Simulation summary

We ran r2SCAN + spin-orbit coupling on tetragonal CaZnAsF in P4/nmm and found that its Sa (undoped, 900 K) is -156 uV/K and its thermoelectric power of the undoped crystal parallel to the c axis at 900 K is -854 uV/K.
We ran r2SCAN+rVV10 on Cs2InAlCl6 in Fm-3m and found that its electron effective mass m* is 0.45 m₀.
When TiIrPdCu in F-43m is calculated with DFT-r2SCAN, the colour parameter L* is 77, the colour parameter a* is 1, the b* is -7 and the chroma (C*ab) is 7.
We ran DFT-r2SCAN on orthorhombic Sc6CoRh2 in Fmmm and found that its C44 is 46.9 GPa, its C55 is 63.2 GPa and its C66 is 47.1 GPa.
We ran MACE-MPA-0 (machine-learned potential) on orthorhombic LaAu2Pt3 in Cmmm and found that its formation energy from the elements is -0.63 eV per atom.
When a Ta(111) (Im-3m)/Sb2TeSe2(0001) (R3m) junction is calculated with r2SCAN+rVV10 (remark: this method failed a lab check: work of separation), the interface separation energy is 2.67 J/m2.
When rhombohedral Np2Ir3Zn in R-3m is calculated with DFT-r2SCAN, the free-carrier plasma frequency is 3.13 eV, the square root of the mean-square Fermi velocity is 2.91 ×10⁵ m/s, the ρ0λ product is 16.8 ×10⁻¹⁶ Ω m², the minimum unscreened plasma frequency is 2.98 eV, the largest principal plasma frequency is 3.39 eV and the resistivity scaling figure of merit ρλ for the best axis is 15.0 ×10⁻¹⁶ Ω m².
We ran DFT-r2SCAN on tetragonal LaNiRuB2 in I-4m2 and found that its wavelength at the reflectance minimum is 730 nm and its reflectance R(λ_dip) is 45 %.
When TaNi4Ga in F-43m is calculated with BEEF-vdW, the formation energy from the elements is -0.22 eV per atom.
When orthorhombic Y12Cu5Sn in Immm is calculated with DFT-r2SCAN, the free-carrier plasma frequency is 1.48 eV, the square root of the mean-square Fermi velocity is 1.76 ×10⁵ m/s, the ρ0λ product is 43.9 ×10⁻¹⁶ Ω m², the minimum unscreened plasma frequency is 1.32 eV, the largest principal plasma frequency is 1.68 eV and the resistivity scaling figure of merit ρλ for the best axis is 35.5 ×10⁻¹⁶ Ω m².
When rhombohedral CaGa2P2O7 in R32 is calculated with RS-DDH, the calculated smallest valence-to-conduction band gap at the same k-point is 6.361 eV.
When huntite-type lanthanum iron borate is calculated with r2SCAN+U, the shear modulus is 54 GPa and the Young's modulus is 147 GPa.